First-principles data

1. AcRhSi$_3$ (I4mm, tetragonal), (100) surface plane: DFT (PBEsol) vacuum work function 3.78 eV
2. Ti$_2$MoC$_3$ (Pnma, orthorhombic), (010) surface plane: DFT (r2SCAN) vacuum work function 3.91 eV
3. ScTi2 (Cmcm), (110) surface, ending in Ti over Sc: DFT (r2SCAN) vacuum work function 3.15 eV
4. CuSn$_2$As$_3$ (Cc, monoclinic), (010) surface plane: r2SCAN+rVV10 vacuum work function 4.71 eV
5. Mg$_2$Tl (P-62m, hexagonal), (10-10) surface plane, 7.0-Å-thick slab: hybrid DFT (HSE06) vacuum work function 3.90 eV
6. PuSn2 (I41/amd), (001) surface, ending in Sn over Pu: DFT (r2SCAN) vacuum work function 3.45 eV
7. NiCu$_3$ (R-3m, rhombohedral), (10-11) surface plane, terminated by Cu over Ni: DFT (r2SCAN) vacuum work function 4.62 eV
8. La$_4$AuBr$_5$ (C2/m, monoclinic), (010) surface plane, 8.1-Å-thick slab: HSEsol vacuum work function 2.93 eV
9. Th$_2$CN (R-3m, rhombohedral), (10-17) surface plane: r2SCAN+rVV10 vacuum work function 2.37 eV
10. TaV$_2$Fe$_3$ (P4/mmm, tetragonal), (110) surface plane, 9.9-Å-thick slab: mBEEF vacuum work function 4.67 eV
11. MgNi$_2$Ga, (110)-oriented slab, about 8 Å thick, with aluminum in place of the outermost gallium: hybrid DFT (HSE06) vacuum work function 4.30 eV
12. ordered CoGa$_{0.5}$Al$_{0.5}$ (Fm-3m, cubic), (100) surface plane, terminated by GaAl over 2 Co: DFT (r2SCAN) vacuum work function 4.04 eV